Crystal; Space group; Functional; Result
Ni₂SbSe₃; R-3m; r2SCAN+rVV10; "electron occupation of the 3d subshell per nickel atom 8.7; E_F-referenced center of mass of the occupied Ni 3d partial DOS -2.78 eV; electron occupation of the 5s subshell per antimony atom 1.9; E_F-referenced center of mass of the occupied Sb 5s partial DOS -9.37 eV; electron occupation of the 5p subshell per antimony atom 3.1; E_F-referenced center of mass of the occupied Sb 5p partial DOS -3.10 eV"
PO₂; P2₁/m; r2SCAN+rVV10; "electron occupation of the 3p subshell per phosphorus atom 1.4; occupied P 3p band center relative to the valence band maximum -5.68 eV; electron occupation of the 2p subshell per oxygen atom 4.8; occupied O 2p band center relative to the valence band maximum -4.32 eV"
Sr₂NiIr₃Sb₄; P-4m2; r²SCAN; "electron occupation of the 3d subshell per nickel atom 9.0; E_F-referenced center of mass of the occupied Ni 3d partial DOS -1.61 eV; electron occupation of the 5d subshell per iridium atom 8.4; E_F-referenced center of mass of the occupied Ir 5d partial DOS -2.77 eV; electron occupation of the 5s subshell per antimony atom 1.6; E_F-referenced center of mass of the occupied Sb 5s partial DOS -10.23 eV"
ScCuAu₄Zn₂; R-3m; r²SCAN; "electron occupation of the 3d subshell per scandium atom 2.1; E_F-referenced center of mass of the occupied Sc 3d partial DOS -2.84 eV; electron occupation of the 3d subshell per copper atom 9.8; E_F-referenced center of mass of the occupied Cu 3d partial DOS -2.64 eV; electron occupation of the 5d subshell per gold atom 9.7; E_F-referenced center of mass of the occupied Au 5d partial DOS -5.08 eV"
Ta₃Zn; P4/mmm; r²SCAN; "electron occupation of the 5d subshell per tantalum atom 4.2; E_F-referenced center of mass of the occupied Ta 5d partial DOS -1.93 eV; electron occupation of the 3d subshell per zinc atom 9.9; E_F-referenced center of mass of the occupied Zn 3d partial DOS -7.23 eV"
NbW₂; P-3m1; r²SCAN; "electron occupation of the 4d subshell per niobium atom 4.3; E_F-referenced center of mass of the occupied Nb 4d partial DOS -2.30 eV; electron occupation of the 5d subshell per tungsten atom 4.9; E_F-referenced center of mass of the occupied W 5d partial DOS -2.48 eV"
TiVP₂; P-3m1; r²SCAN; "electron occupation of the 3d subshell per titanium atom 2.9; E_F-referenced center of mass of the occupied Ti 3d partial DOS -2.50 eV; electron occupation of the 3d subshell per vanadium atom 3.9; E_F-referenced center of mass of the occupied V 3d partial DOS -2.13 eV; electron occupation of the 3p subshell per phosphorus atom 3.8; E_F-referenced center of mass of the occupied P 3p partial DOS -3.69 eV"
Rb₃Ac₂PuTe₆; C2/m; r2SCAN+rVV10; "electron occupation of the 5f subshell per plutonium atom 5.3; occupied Pu 5f band center relative to the valence band maximum -0.62 eV; electron occupation of the 5s subshell per tellurium atom 1.7; occupied Te 5s band center relative to the valence band maximum -9.87 eV; electron occupation of the 5p subshell per tellurium atom 4.7; occupied Te 5p band center relative to the valence band maximum -1.53 eV"
SrPdZn2Si; Imm2; r²SCAN; "electron occupation of the 4d subshell per palladium atom 9.5; E_F-referenced center of mass of the occupied Pd 4d partial DOS -3.28 eV; electron occupation of the 3d subshell per zinc atom 10; E_F-referenced center of mass of the occupied Zn 3d partial DOS -7.49 eV; electron occupation of the 3p subshell per silicon atom 3.8; E_F-referenced center of mass of the occupied Si 3p partial DOS -2.78 eV"
Sr₆NiAu₂; R-3; r²SCAN; "electron occupation of the 3d subshell per nickel atom 9.2; E_F-referenced center of mass of the occupied Ni 3d partial DOS -1.24 eV; electron occupation of the 5d subshell per gold atom 9.9; E_F-referenced center of mass of the occupied Au 5d partial DOS -4.83 eV"
Rb8AuI4Br3; R-3m; r2SCAN+rVV10; "electron occupation of the 4p subshell per rubidium atom 6.0; occupied Rb 4p band center relative to the valence band maximum -9.66 eV; electron occupation of the 5d subshell per gold atom 10; occupied Au 5d band center relative to the valence band maximum -0.95 eV; electron occupation of the 5p subshell per iodine atom 5.7; occupied I 5p band center relative to the valence band maximum -0.72 eV"
Fe2Sb; I4/mmm; r²SCAN; "electron occupation of the 3d subshell per iron atom 6.7; E_F-referenced center of mass of the occupied Fe 3d partial DOS -2.93 eV; electron occupation of the 5s subshell per antimony atom 1.7; E_F-referenced center of mass of the occupied Sb 5s partial DOS -9.93 eV; electron occupation of the 5p subshell per antimony atom 3.8; E_F-referenced center of mass of the occupied Sb 5p partial DOS -3.76 eV"
Ba₄Pd₅As₅; Cmcm; r²SCAN; "electron occupation of the 5p subshell per barium atom 6.0; E_F-referenced center of mass of the occupied Ba 5p partial DOS -13.23 eV; electron occupation of the 4d subshell per palladium atom 9.4; E_F-referenced center of mass of the occupied Pd 4d partial DOS -2.74 eV; electron occupation of the 4s subshell per arsenic atom 1.7; E_F-referenced center of mass of the occupied As 4s partial DOS -10.77 eV"
Cs₄PbMg₃F₁₂; R-3m; r²SCAN; "electron occupation of the 2p subshell per fluorine atom 5.8; occupied F 2p band center relative to the valence band maximum -2.19 eV"
Na₂Pd₃O₇; P-1; r²SCAN; "electron occupation of the 4d subshell per palladium atom 7.9; occupied Pd 4d band center relative to the valence band maximum -4.02 eV; electron occupation of the 2p subshell per oxygen atom 4.9; occupied O 2p band center relative to the valence band maximum -3.29 eV"
alpha-ThC₂; -; r²SCAN; "electron occupation of the 6d subshell per thorium atom 2.3; E_F-referenced center of mass of the occupied Th 6d partial DOS -3.84 eV; electron occupation of the 5f subshell per thorium atom 0.6; E_F-referenced center of mass of the occupied Th 5f partial DOS -2.37 eV; electron occupation of the 2p subshell per carbon atom 3.0; E_F-referenced center of mass of the occupied C 2p partial DOS -4.56 eV"